First-principles data

Q: What does Stillinger-Weber (force field) give for Cd4S2SeTe in Cm, no. 8?
A: The shear modulus (Hill average) is 31.14 GPa, the Young's modulus (Hill average) is 78.30 GPa, the highest zone-centre vibration of the computed cell is 357.4 cm⁻¹, the energy of mixing from Cd4Se3Te and Cd4S3Te in the Cm structure is 1.258 meV/atom, the Poisson's ratio (Hill average) is 0.257 and the longitudinal speed of sound in a polycrystal is 4.197 km/s.